{"compound": "Mg3In2S6", "space_group": "P3m1, #156", "method": "hybrid DFT (HSE06)", "calculated smallest direct gap [eV]": 2.35, "calculated band gap including spin-orbit coupling [eV]": 2.15}
{"compound": "HfTa5C5", "space_group": "C2/m", "system": "Ta 4f core level, reference: tantalum, in space group 229", "method": "DFT (r2SCAN)", "Fermi-referenced EB [eV]": 23.13, "core-level binding energy shift [eV]": 1.53, "initial-state contribution to the core-level shift [eV]": 1.36, "final-state relaxation component of ΔBE [eV]": 0.17}